* PN2H (phospham) (space group P2_12_12_1): HSE06 with spin-orbit coupling spin splitting at the conduction edge in HSE06 0.000 meV, band gap with spin-orbit coupling in HSE06 6.20 eV, spin splitting at the valence edge in HSE06 0.000 meV, linear coefficient of the valence edge's spin splitting in HSE06 0.01 eV Å, linear coefficient of the conduction edge's spin splitting in HSE06 0.01 eV Å, excess of the least direct gap over the band gap with spin-orbit coupling in HSE06 0.00 eV